Hg2TlSbTe4 (space group R-3m) by r²SCAN+rVV10 -> D_calc 7.47 g/cm³, energy above the lowest-energy combination of other phases 48 meV per atom, E_coh 2.24 eV atom⁻¹
Rb3I2 (space group R-3m) by optB86b-vdW -> D_calc 2.94 g/cm³, energy above the lowest-energy combination of other phases 43 meV per atom, total DOS at the Fermi energy 0.21 per eV per atom
IrNbSi (space group Pnma) by DFT (PBE) -> D_calc 11.55 g/cm³, energy above the lowest-energy combination of other phases -193 meV per atom, E_coh 7.16 eV atom⁻¹, total DOS at the Fermi energy 0.23 per eV per atom
NaCdIr2O6 (space group C2/m) by DFT (r2SCAN) -> D_calc 7.13 g/cm³, E_coh 4.31 eV atom⁻¹, total DOS at the Fermi energy 0.29 per eV per atom
WVHf (space group P3m1) by DFT (PBE) -> D_calc 13.13 g/cm³, energy above the lowest-energy combination of other phases 4 meV per atom, E_coh 6.81 eV atom⁻¹, total DOS at the Fermi energy 1.20 per eV per atom
BaSbO3 (space group Fm-3m) by DFT (r2SCAN) -> D_calc 6.66 g/cm³, energy above the lowest-energy combination of other phases 68 meV per atom, E_coh 4.79 eV atom⁻¹
TlLa (space group P4/mmm) by DFT (r2SCAN) -> D_calc 9.18 g/cm³, energy above the lowest-energy combination of other phases -27 meV per atom, E_coh 3.55 eV atom⁻¹, total DOS at the Fermi energy 0.62 per eV per atom
Be23Hf6 (space group Fm-3m) by DFT (r2SCAN) -> D_calc 6.78 g/cm³, energy above the lowest-energy combination of other phases 34 meV per atom, E_coh 4.53 eV atom⁻¹, total DOS at the Fermi energy 0.31 per eV per atom